{"formula": "rhombohedral V4Mn3Al", "sg": "R3m", "xc": "r2SCAN, at 300 K with vibrations", "volume at 300 K with vibrations by r2SCAN [Å³ per atom]": 13.42}
{"formula": "hexagonal LaNiAsO6", "sg": "P6_322", "xc": "r2SCAN, at 300 K with vibrations", "volume at 300 K with vibrations by r2SCAN [Å³ per atom]": 12.06}